Computed values

compound & space group & theory & result \\
\hline
chalcopyrite ZnSnAs2 & - & MACE-MPA-0 (machine-learned potential) & unit cell volume (16 atoms) 419.4 Å³ \\
Hf2TaNbS4Se4 & C2/m, #12 & r2SCAN+D3(BJ) & unit-cell volume 530.4 Å³; number of formula units Z 2 \\
C2H9N4O4Sb & Cc & HSE06+D3 & cell volume V (80 atoms) 769.9 Å³ \\
FeB-type TiB & - & r2SCAN0 & volume of the conventional unit cell (Z = 4) 83.28 Å³; volume per atom 10.41 Å³ \\
TiZr2HfSi4 & Pmm2 & DFT-PBE & cell volume 138.9 Å³; number of formula units Z 1; volume per atom 17.36 Å³ \\
Hf3Rh2C2 & I4/mmm & DFT-r2SCAN & volume of the conventional unit cell 198.1 Å³; number of atoms in the cell 14 \\
ZrN & P63/mmc, #194 & DFT-PBEsol & volume of the unit cell (Z = 2) 47.54 Å³ \\
TmAg4Ga & P63mc, #186 & DFT-r2SCAN & volume of the conventional unit cell 221.8 Å³; number of atoms in the cell 12 \\